PBEsol run on calcium gold fluoride CaAuF5 (P-1, No. 2) finished: unit cell volume = 122.4 Å³, number of atoms in the cell = 7
r2SCAN-L run on TaNbCN (Pmm2, No. 25) finished: unit cell volume (Z = 1) = 44.94 Å³, volume per atom = 11.24 Å³
PBEsol run on stannite BeCu2SnSe4 finished: unit cell volume = 337.2 Å³, number of formula units Z = 2, volume per atom = 21.07 Å³
PBE run on yttrium nickel manganese oxide Y2NiMnO6 (P-6m2, No. 187) finished: unit cell volume = 124.6 Å³, number of atoms in the cell = 10, volume per atom = 12.46 Å³
RPBE run on lead germanide PbGe (F-43m, No. 216) finished: unit cell volume (Z = 4) = 278.1 Å³, volume per atom = 34.76 Å³
SevenNet-l3i5 (machine-learned potential) run on titanium vanadium molybdenum carbide Ti6VMoC4 (R3m, No. 160) finished: unit cell volume (hexagonal axes, Z = 3) = 460.6 Å³, volume per atom = 12.80 Å³
HSEsol run on CoPTe (Pbca, No. 61) finished: unit cell volume (Z = 8) = 388.1 Å³
rev-vdW-DF2 run on InBN2 (P-6m2, No. 187) finished: unit cell volume (4 atoms) = 60.94 Å³
PET-MAD-S 1.6 (machine-learned potential) run on indium gallium aluminum nitride InGa3Al4N8 (P3m1, No. 156) finished: unit cell volume (16 atoms) = 182.2 Å³
r2SCAN+D3 run on cesium erbium zinc telluride CsErZnTe3 (Cmcm, No. 63) finished: unit cell volume (24 atoms) = 845.0 Å³
PET-OMat-S+D3(BJ) (machine-learned potential) run on InGa5Sb5As (P3m1) finished: unit cell volume (12 atoms) = 345.9 Å³
SevenNet-l3i5 (machine-learned potential) run on tin silicide SnSi7 (P-43m, No. 215) finished: unit cell volume (8 atoms) = 176.4 Å³, volume per atom = 22.05 Å³
r2SCAN+rVV10 run on magnesium palladium bromide MgPdBr6 (R3, No. 146) finished: unit cell volume (hexagonal axes, Z = 3) = 657.1 Å³
PET-OMat-S (machine-learned potential) run on intermetallic MnPdPt3Zn3 (Pmmm, No. 47) finished: unit cell volume = 117.5 Å³, number of atoms in the cell = 8
MACE-MPA-0 (machine-learned potential) run on cadmium mercury selenide CdHgSe2 (P3m1, No. 156) finished: unit cell volume = 122.8 Å³, number of formula units Z = 1
PBE run on indium gallium phosphide In2GaP3 (P3m1, No. 156) finished: unit cell volume (6 atoms) = 147.4 Å³
r2SCAN+U run on lithium vanadium oxide Li2V3O7 (P1, No. 1) finished: unit cell volume = 124.0 Å³, number of formula units Z = 1
vdW-DF-C09 run on intermetallic Na2Li2CaBi2 (R-3m, No. 166) finished: unit cell volume (hexagonal axes, 21 atoms) = 549.9 Å³, volume per atom = 26.18 Å³
r²SCAN run on K2GaBO4 (F-43m, No. 216) finished: unit cell volume = 429.9 Å³, number of formula units Z = 4, volume per atom = 13.43 Å³
PBEsol run on TaWMo2 (P4/mmm) finished: unit cell volume (4 atoms) = 63.62 Å³
rSCAN run on rock-salt LiBr (Fm-3m) finished: unit cell volume = 165.3 Å³, number of formula units Z = 4
r²SCAN run on Ag2CuPS4 (Aem2, No. 39) finished: unit cell volume (32 atoms) = 635.9 Å³
vdW-DF-cx run on niobium molybdenum boride NbMoB2 (Amm2, No. 38) finished: unit cell volume = 86.06 Å³, number of formula units Z = 2
PBE0 run on rubidium cesium zinc arsenide RbCsZn2As2 (P-3m1, No. 164) finished: unit cell volume = 180.0 Å³, number of formula units Z = 1